Calculated properties

Compound & Symmetry & Functional & Result \\
\hline
hexagonal Ir$_3$NbCa$_2$ & P6$_3$/mmc, hexagonal & r2SCAN & L* 79; colour parameter a* 2; CIELAB b* 3; metric chroma C*$_{ab}$ 3 \\
orthorhombic Pt$_4$PdLa & Cmmm, orthorhombic & HSE06 & average volume per atom 18.6 Å³ per atom \\
monoclinic NbLiSe$_3$ & Cc, monoclinic & HSE06 & calculated min. direct gap 1.21 eV; calculated energy gap including spin-orbit interaction 1.16 eV \\
cubic actinium oxyfluoride & F$\bar{4}$3m, cubic & r2SCAN & r2SCAN Boltzmann-transport lattice thermal conductivity κ$_l$ along the best-conducting direction at 300 K 12.19 W m-1 K-1 \\